Simulation summary

DFT-PBEsol predicts that niningerite (MgS) has a volume of the unit cell of 138.9 Å³, a number of formula units Z of 4 and a volume per atom of 17.36 Å³.

DFT-PBEsol gives calcite-type AlBO3 (R-3c) a volume of the conventional unit cell (hexagonal axes, Z = 6) of 238.3 Å³.

DFT-PBEsol predicts that wurtzite CdS (P6_3mc) has a cell volume of 98.45 Å³, a number of formula units Z of 2 and a volume per atom of 24.61 Å³.

PET-OMat-S (machine-learned potential) predicts that Cd2Mg2Cs4SbAs3 (Fmm2) has a cell volume of 1636 Å³, a number of formula units Z of 4 and a volume per atom of 34.09 Å³.